Computed values

With r²SCAN, we obtain for Ge2NdRh2 (space group #139) a compression modulus of 135 GPa. Calculations on AsFO4Zr (space group #12) with r²SCAN yield a square root of the per-axis mean-square displacement (MSD) of Zr at 298 K of 0.065 Å, a square root of the per-axis mean-square displacement (MSD) of As at 298 K of 0.063 Å, a square root of the per-axis mean-square displacement (MSD) of O at 298 K of 0.096 Å and a square root of the per-axis mean-square displacement (MSD) of F at 298 K of 0.106 Å. Calculations on Cu3Te3Y (space group #148) with r²SCAN yield an E above hull of 45 meV/atom, a cohesion energy of 3.84 eV/atom, a mass density of 6.58 g/cc and a formation energy per atom including spin-orbit coupling of -0.599 eV/atom. In experiments on Cu3Te3Y (trigonal, P-3), the density is 6.3 g/cm³ (X-ray). With r²SCAN, we obtain for Ba4Bi2O9 (space group #2) a modulus of elasticity in shear of 26.4 GPa, a Young modulus of 70.5 GPa, a Poisson ratio of 0.34, a mass density of 7.02 g/cc, a hydrostatic bulk modulus of 63.7 GPa and a universal elastic anisotropy index of 2.1. Calculations on PdSc3Te2Zr3 (space group #189) with r²SCAN yield an interband imaginary permittivity ε″ at 0.5 eV of 36, an interband imaginary permittivity ε″ at 0.75 eV of 40, an interband imaginary permittivity ε″ at 1 eV of 36, an interband imaginary permittivity ε″ at 1.25 eV of 35, an interband imaginary permittivity ε″ at 1.5 eV of 22 and an interband imaginary permittivity ε″ at 2 eV of 15. With r²SCAN, we obtain for Au3CsGa2 (space group #62) an interband imaginary permittivity ε″ at 0.5 eV of 64, an interband imaginary permittivity ε″ at 0.75 eV of 49, an interband imaginary permittivity ε″ at 1 eV of 31, an interband imaginary permittivity ε″ at 1.25 eV of 28, an interband imaginary permittivity ε″ at 1.5 eV of 21 and an interband imaginary permittivity ε″ at 2 eV of 17. With r2SCAN with HSE06 band edges, we obtain for As_Se in Pd3Se8Ta2 (space group #55) (site 4g at 0.03 0.84 0) a number of unpaired electrons per defect of charge 0 of 1 and a number of unpaired electrons per defect of charge -1 of 0.00. Calculations on Hg3Se3Te4Zn4 (space group #160) (-1% biaxial strain in the (0001) plane) with r²SCAN yield an E_strain of 1.573 meV/atom and a mean in-plane stress σ∥ (positive = tensile) of -0.845 GPa. Calculations on Ag2CdS3SeSn (space group #8) with r2SCAN+rVV10 yield a C44 of 18.6 GPa, a C55 of 15.2 GPa, a C66 of 6.2 GPa, a C15 of 0.5 GPa, a C25 of 1.5 GPa and a C35 of 1.3 GPa. Calculations on Cd substituting for Ag (site 3 of 3) in AgCu (space group R-3m) (20% Cd) with r²SCAN yield an a-axis lattice constant of 2.795 Å, a lattice constant c of 65.98 Å, a mean distance between the dopant and its 12 nearest neighbours of 2.926 Å and an atomic volume change ΔΩ/Ω0 of 2.297 %. Calculations on Ruddlesden-Popper Al2La2O7Sr with HSE yield an ε_inf of 3.89, an index of refraction of 1.97, a double refraction of 0.004, a normal-incidence reflectivity from ε∞ of 0.107 and an electronic part of the polarisability (αel) of 17.0 Å³ per formula unit. With r²SCAN, we obtain for Ga3Ru4Ta (space group #139) an optical absorption per unit volume of a small spherical particle in water between 400 and 700 nm of 8.3 μm²/μm³ and an optical absorption per unit volume of a small spherical particle in water between 700 and 1350 nm of 6.6 μm²/μm³. With r2SCAN+rVV10, we obtain for NaTc2Br8 (space group P-1) an E above hull of 41 meV/atom, a cohesion energy of 3.13 eV/atom and a mass density of 4.62 g/cc. Calculations on B2F2O3Pb (space group #157) with r2SCAN shifted to the HSE06 gap+SOC yield a static index of refraction (electronic only) of 1.81, an ε_inf of 3.27, a refractive index n (λ = 589 nm) of 1.84, a long-wavelength birefringence of 0.020, a Δn at 589 nm of 0.022 and a constringence of 45. Calculations on cubic lanthanum aluminate (110) grown on half-Heusler LiAlGe(110) with r2SCAN+rVV10 yield an ideal work of separation (W_sep) of 1.42 J m⁻², a closest atomic contact across the interface of 1.80 Å and an interface dipole potential step ΔV of -0.26 eV. Calculations on Cu3O6Pt (space group #146) (at 600 K) with r²SCAN yield a lattice contribution to the thermal conductivity parallel to a of 4.5 W/mK, a phonon thermal conductivity along b of 4.5 W/mK and a lattice thermal conductivity along the c axis of 4.5 W/mK. With r2SCAN+rVV10 with HSE06 band edges, we obtain for orthorhombic distrontium germanide (001) deposited on monoclinic yttrium tantalate (001) a valence band lineup (Sr2Ge measured from YTaO4) of 4.05 eV and a conduction band lineup (Sr2Ge measured from YTaO4) of -0.802 eV. With r2SCAN+SOC, we obtain for mobile holes (h⁺) in Hg3S2Se (space group #36) (remark: The undoped crystal's own electrons and holes change the coefficient by 10 μV/K or more up to 10¹⁹ per cm³ at 300 K, up to 10²⁰ at 600 K and up to 10²⁰ at 900 K, and the second set's often at heavier doping and lower temperature too. Those values, of which some even have their sign reversed, hang on the gap, and on giving electrons and holes the same relaxation time. r2SCAN can close a real gap. HSE06 gives these bands a gap of 0.23 eV) a (S²σ/τ)_max at T = 300 K of 7.4 ×10¹⁰ W/(m K² s), a (S²σ/τ)_max at T = 600 K of 24 ×10¹⁰ W/(m K² s) and a (S²σ/τ)_max at T = 900 K of 41 ×10¹⁰ W/(m K² s). Calculations on Ca9Ge3N2 (space group #164) with r²SCAN yield an electron population outside the atomic regions per formula unit of 0.50. Calculations on CuGe2Zr2 (space group #12) with r²SCAN yield a ΔHf of -0.72 eV/atom. With PET-OMAD-S (machine-learned potential), we obtain for Pb3Te4Zn (space group #12) a ΔHf of -0.30 eV/atom. With r²SCAN, we obtain for Cu2InLa3 (space group #123) a volume magnetization μ0M of 0.037 T and a spin polarization at EF of 17 %. With PET-OMAD-S (machine-learned potential), we obtain for Al4CuIr3 (space group #123) a volume per atom of 13.3 A^3/atom. Calculations on Ga_Sn in pyrochlore lutetium stannate with the study of a defect (r2SCAN, against HSE06's band edges, with one trapped carrier's self-interaction removed) yield a defect formation energy at mid-gap under the most favorable growth conditions of 0.47 eV. Calculations on Si2V2W (space group #127) with r²SCAN yield a C11 of 409 GPa, a C12 of 187 GPa, a C13 of 138 GPa, a C33 of 305 GPa, a C44 of 141 GPa and a C66 of 135 GPa. Calculations on C10H12N2O3S (space group #2) with r2SCAN+rVV10 yield a sulfur electric field gradient (Vzz) of -21.1 ×10²¹ V/m², an EFG asymmetry (S) of 0.92, an absolute value of eQV_zz/h at the sulfur nucleus of 35.5 MHz and a highest ν_NQR(S) of 20.1 MHz. Calculations on Al2C2Ca (space group #164) with r²SCAN yield a nearest-neighbour Al–C distance of 2.05 Å and a nearest-neighbour Ca–C distance of 2.69 Å. Calculations on C26H24Cl2CoN8O10S2 (space group #2) with r2SCAN+rVV10 yield a per-atom electron population of the occupied Cl(3p) states of 1.4 and a band center ε_3p − E_VBM of occupied Cl states of -8.63 eV. Calculations on Sr2MnTeO6 (space group P21/c) with r2SCAN+U yield a compression modulus of 134 GPa. Calculations on P substituting for S (site 4 of 5) in Zr2Sn2S5Se3 (space group P3m1) (1 in 20) with rVV10 yield a total spin magnetic moment of the cell of 1 μB and a largest atomic spin magnetic moment of 0.281 μB. With GGA-PBEsol, we obtain for InP4ScY2 (space group #119) a volume per atom of 20.9 A^3/atom. With r2SCAN+rVV10 shifted to the HSE06 gap, we obtain for BeF12Sb2 (space group #1) a static index of refraction (electronic only) of 1.47, an ε_inf of 2.15, a refractive index n (λ = 589 nm) of 1.47, a long-wavelength birefringence of 0.010, a Δn at 589 nm of 0.010 and a constringence of 81.